ScW3Re (R3m, no. 160); r²SCAN; modulus of rigidity 119 GPa; E 309 GPa
Sr2MgCuZn2 (Ibam, no. 72); r²SCAN; hyperbolic bandwidth 0.00 eV; average interband contribution to Im(ε) in the 800–2500 nm range 35
half-Heusler TiCoSb, hole carriers; HSE06 with spin–orbit coupling; thermoelectric power (TEP) at 900 K with doping of 1e+18 per cubic centimetre 792 uV/K; thermoelectric power (TEP) at 900 K with doping of 1e+19 per cubic centimetre 610 uV/K; thermoelectric power (TEP) at 900 K with doping of 1e+20 per cubic centimetre 413 uV/K; thermoelectric power (TEP) at 900 K with doping of 1e+21 per cubic centimetre 228 uV/K
DyAl3Cl12 (P3_112, no. 151), Ti replacing Al, crystallographic site 6c, frac. coords. [0.03, 0.44, 0.27]; r2SCAN+rVV10 with HSE06 band edges; zero-phonon transition energy for electron capture by the q = +1 defect 3.19 eV; E_rel (e⁻ capture at q = +1) 0.69 eV; average phonon energy for electron capture in charge state +1 34 meV; lower bound on the Huang–Rhys factor S for electron capture in charge state +1 20.4; classical barrier for nonradiative electron capture in the +1 charge state 2.26 eV; PL band maximum ħω_max for radiative capture of a CBM electron in charge state +1 2.50 eV